First-principles data

compound & symmetry & case & functional & result \\
\hline
ordered In$_{1.5}$Al$_{0.5}$O$_{3}$ & Ia-3, cubic & - & r2SCAN+rVV10 & shear modulus 80 GPa; Young's modulus 209 GPa \\
InAlSb2 & P-4m2 & at 3 GPa & r²SCAN & lattice constant a 4.423 Å; lattice constant c 6.245 Å; density 5.238 g/cm³; mean distance to the nearest neighbour 2.677 Å; shortest distance from Sb to its first shell of neighbours 2.646 Å; longest distance from Sb to its first shell of neighbours 2.770 Å \\